Crystal	Symmetry	Functional	Remark	Result
AgC2N3	Pnma, orthorhombic	r2SCAN+rVV10	-	energy separation ΔE to the next valence band 0.00 eV
(01-12) Cd3SeS2 surface	P-3m1, trigonal	r2SCAN+rVV10	-	specific surface energy 0.49 J/m^2
RbLiUTe3	P2_1/m, monoclinic	r2SCAN+rVV10	-	formation energy per atom -1.16 eV per atom
amorphous (Y2O3)0.293(HfO2)0.327(ZrO2)0.313(Al2O3)0.068	-	r2SCAN+rVV10	a learned potential made the glass	mass density (ρ) 6.205 g/cm3; modulus of elasticity 128.513 GPa; average cation coordination number 6.215; average bond distance 2.177 Å; formation energy per atom -3.731 eV per atom